Simulation summary

r²SCAN gives La2Pt6Al (P-3m1) an Al 3p orbital occupancy per atom of 2.1 and an occupied Al 3p band center relative to the Fermi level of -4.08 eV.
r2SCAN+rVV10 with HSE06 band edges predicts that a selenium-on-aluminum antisite in AgAlSiSe4 (I-4) (remark: further charges may be stable) has a (0/1−) level relative to the valence band maximum of 1.27 eV, a (0/1−) level's depth below the conduction band minimum of 1.67 eV, a (1−/3−) level relative to the valence band maximum of 2.37 eV and a (1−/3−) level's depth below the conduction band minimum of 0.57 eV.
r²SCAN gives Ca2Pd3AgAs4 (P-4m2) a reflectance at 450 nm of 27 %, a reflectance at 550 nm of 49 %, a reflectance at 633 nm of 64 % and a reflectance at 650 nm of 66 %.
LDA gives hexagonal diamond Si (P63/mmc) (+1% uniaxial strain along [0001]) a lowest zone-centre optic mode frequency (negative when imaginary) of 99.57 1/cm.
HSE06 gives C8H6O2 (P21/c) a calculated minimum direct band gap of 3.96 eV and a calculated band gap with SOC of 3.96 eV.
HSE06 predicts that TiTaMoIr(110) (F-43m) (4.4 Å film) has a calculated energy band gap of 0.00 eV.
r²SCAN predicts that InAl2P3(010) (Cc) has a surface ionization potential of 5.75 eV.
r2SCAN+rVV10 predicts that Pb3SnTe4(110) (P4/mmm) (terminated by Pb3SnTe4 over Pb3SnTe4, from the bulk band edges) has a CBM depth below vacuum of 3.67 eV.
r²SCAN gives the 237Np Mössbauer spectrum of MnNpO4(OH)2 (P-1) a Np Mössbauer shift δ (w.r.t. NpAl2) of -75 mm/s.
r2SCAN+rVV10 shifted to the HSE06 gap predicts that Na2MgZr2Se6 (C2/m) has a n(0) of 2.68, an optical dielectric constant of 7.18, a refractive index n (λ = 589 nm) of 3.17, a long-wavelength Δn of 0.319, a birefringence Δn at 589 nm of 0.646 and a direct absorption edge (α = 1 μm⁻¹) of 2.39 eV.
r2SCAN with HSE06 band edges predicts that a tin dopant on a gallium site in Cu3Ga3SiSe8 (P-4) (site 2g at 0 0.5 0.74, in the growth that favours it most) has an energy of defect formation with the Fermi level at the gap centre of 0.66 eV.
r2SCAN with spin–orbit coupling predicts that YScGe2O7 (C2) has an energy separation of the spin-split valence bands of 0.00 meV and an energy separation of the spin-split conduction bands of 0.00 meV.
r²SCAN gives BaCrSe2F (P21/m) an electron effective mass along the b axis of 0.45 mₑ, an electron effective mass along [001] of 1.2 mₑ and an effective mass of electrons normal to the (100) plane of 13 mₑ.
r²SCAN predicts that a neutral vacant indium site in L21 Au2ZrIn has a net moment change per monovacancy (ΔM_vac) of 0.00 Bohr magnetons.
r2SCAN+rVV10 gives Rb2PbZn2Se4 (C2/m) a Zn-site Vzz of -3.81 ×10²¹ V/m², a η of the EFG at Zn of 0.40, a magnitude of e²qQ/h at the Zn site of 11.3 MHz and a maximum zinc nuclear quadrupole resonance (NQR) frequency of 3.28 MHz.
r²SCAN predicts that MgAlF5·2H2O (Imma) has a phonon free energy at 50 K of 143 meV per atom, a phonon free energy at 100 K of 142 meV per atom, a phonon free energy at 200 K of 135 meV per atom, a phonon free energy at 298 K of 122 meV per atom, a phonon free energy at 600 K of 52 meV per atom and a phonon free energy at 1000 K of -88 meV per atom.
r2SCAN+rVV10 gives AlTa3Te6 (Pnma) a layer strain upon isolation from the bulk of 0.0 %, a layer-to-layer distance in the crystal of 7.05 Å and a d_min (interlayer, atom to atom) of 3.95 Å.
r²SCAN gives ordered Ag7Sn0.5Ge0.5 (Amm2) an average Bader charge of Ag of -0.02 e, an average Bader charge of Sn of 0.32 e and an average Bader charge of Ge of -0.08 e.
r2SCAN+rVV10 gives Cd3GeCl8 (R-3m) an energy of exfoliation of 12.0 meV Å⁻², an E_exfol/atom of 51 meV per atom, a single-layer ionization energy (IE) of 7.12 eV and an electron affinity of an isolated layer of 3.53 eV.
HSE06 predicts that La5AgS8 (I-4) (+1.6% biaxial strain in the (100) plane) has a calculated energy band gap of 2.47 eV.
SevenNet-l3i5 (machine-learned potential) predicts that AgSrCO3F (P-6m2) has a lowest zone-centre optic mode frequency (negative when imaginary) of -105.4 1/cm.
r²SCAN gives GaW4S8 (F-43m) an occupied S 3p band center relative to the Fermi level of -4.34 eV.
r2SCAN+rVV10 gives Pm-3m ScRh3(111) on Pmmn Cu3Sn(100) a work of separation of 3.60 J/m2, a minimum distance across the interface d_min of 2.63 Å and a ΔΦ (ScRh3 relative to Cu3Sn) of -0.41 eV.
r2SCAN+rVV10 predicts that K2Te3 (Pnma) has a pressure coefficient of the band gap dE_g/dP of 35.7 meV/GPa, a calculated derivative of the band gap with respect to ln V of -0.63 eV, a calculated derivative of the smallest direct gap with respect to ln V of -1.56 eV and a hydrostatic bulk modulus of 17.5 GPa.
LDA predicts that HfTiZr2Ta4Ge4 (P4mm) (1 + 1 superlattice) (remark: doubtful: it includes the strain energy of another functional's geometry) has a heat of formation of -0.62 eV/atom.
r²SCAN predicts that ScIn3AlN5 (R3m) (+2% uniaxial strain along [1-100]) has a lowest zone-centre optic mode frequency (negative when imaginary) of 54.58 1/cm.
r2SCAN+rVV10 gives In2AlSb3 (I-4m2) a one-dimensional rms displacement of In atoms at 298 K of 0.122 Å, a one-dimensional rms displacement of Al atoms at 298 K of 0.112 Å and a one-dimensional rms displacement of Sb atoms at 298 K of 0.110 Å.
r2SCAN+rVV10 gives C12H14Cl4N2Pt (P-1) an E_hull of 154 meV per atom, a cohesive energy of the solid of 4.66 eV/atom, a theoretical density of 2.45 g cm⁻³ and a formation energy per atom including spin-orbit coupling of -0.225 eV/atom.
r2SCAN+D3(BJ)-ATM gives Cd5HgTe6 (P31m) a mh* (harmonic average over directions) of 0.208 mₑ.
r2SCAN+U shifted to the HSE06 gap gives Nd3MoO7 (P212121) a na(589 nm) of 2.29, a refractive index nb at 589 nm of 2.30 and an index of refraction along c at a wavelength of 589 nm of 2.41.
RPBE against the same mixture relaxed again predicts that ScZr6N8 (Fm-3m) (compare: mixture) has a RPBE energy relative to the mixture of competing phases of 25 meV per atom.
r2SCAN+rVV10 gives MoO2(OH)2·H2O (Pc) an electron effective mass along [001] of 0.60 mₑ and an electron effective mass along the b axis of 2.1 mₑ.